Calculated properties

## half-Heusler CuMgSb
PET-OMAD-S (machine-learned potential) results
conventional cell volume: 233.8 Å³
number of atoms in the cell: 12

## WSn2O5 (space group C2/m)
PBEsol results
cell volume: 527.7 Å³
number of formula units Z: 4
volume per atom: 16.49 Å³

## Na2Th8C5N18 (space group R-3m)
r2SCAN results
volume of the unit cell (hexagonal axes, 99 atoms): 1601 Å³
volume per atom: 16.17 Å³

## beta-quartz GeO2
PBEsol results
volume of the unit cell: 148.0 Å³
number of atoms in the cell: 9

## AgWHf (space group P4/nmm)
r2SCAN results
conventional cell volume: 107.2 Å³
number of atoms in the cell: 6

## Pt2Si (space group P63/mmc)
SevenNet-l3i5 (machine-learned potential) results
unit cell volume (Z = 2): 91.15 Å³

## NiCoSi4 (space group R-3m)
r2SCAN results
unit cell volume (hexagonal axes, 18 atoms): 227.7 Å³

## AlInZn3SeS5 (space group R3)
PET-OMat-S (machine-learned potential) results
unit cell volume (hexagonal axes, 33 atoms): 749.1 Å³

## Ga6IrCa (space group P4/mmm)
PBEsol results
cell volume V (Z = 1): 149.6 Å³

## Ni2O3 (space group R-3)
r²SCANh results
volume of the unit cell (hexagonal axes): 267.9 Å³
number of formula units Z: 6

## Li5C3S2 (space group P-3m1)
PBE results
cell volume: 287.8 Å³
number of formula units Z: 2

## Ba2AsTaO6 (space group P4/mmm)
PBEsol results
volume of the conventional unit cell: 139.8 Å³
number of formula units Z: 1

## Ti2Ca2O5Cl2 (space group I4/mmm)
r²SCAN+rVV10 results
unit cell volume (Z = 2): 335.1 Å³

## Al3LuPb2O8 (space group Pn-3m)
r2SCAN results
unit cell volume: 831.6 Å³
number of atoms in the cell: 56
volume per atom: 14.85 Å³

## Li2BC2 (space group I4/mmm)
PBE results
volume of the conventional unit cell: 98.13 Å³
number of atoms in the cell: 10

## CsInZrF6 (space group C2)
BEEF-vdW results
cell volume: 446.4 Å³
number of formula units Z: 2

## cubic perovskite HfSrO3
SevenNet-0 (machine-learned potential) results
unit-cell volume: 71.02 Å³
number of formula units Z: 1
volume per atom: 14.20 Å³

## NaCsS (space group P-6m2)
PBEsol results
cell volume: 94.29 Å³
number of formula units Z: 1

## BiCuS2 (space group Amm2)
PBEsol results
unit-cell volume (8 atoms): 156.5 Å³
volume per atom: 19.57 Å³

## Ru2Ti2C3N (space group Cmmm)
BEEF-vdW results
volume of the unit cell (16 atoms): 164.3 Å³

## trigonal Te (space group P3121)
LDA results
volume of the unit cell: 94.28 Å³
number of atoms in the cell: 3

## PdPt2RuSi4 (space group Pm)
PBEsol results
volume of the conventional unit cell: 115.6 Å³
number of formula units Z: 1

## NiCoRhIr (space group R3m)
PBEsol results
unit cell volume (hexagonal axes, 12 atoms): 148.2 Å³
volume per atom: 12.35 Å³

## 4H-SiC (space group P63mc)
PBE results
unit-cell volume (8 atoms): 83.87 Å³